Calculated properties

Cu4Pt5 (space group I4/mmm), (100) surface plane, 4.0 Å thick; r2SCAN+SOC; N(E) within ~0.2 eV of EF: 0.993 states/eV per atom
Fe4NiPt4 (space group I4/mmm); DFT (LDA); N(E) within ~0.2 eV of EF: 1.161 states/eV per atom; electron spin polarization in an energy window around EF: -37.58 %; largest on-site spin moment: 2.693 μ_B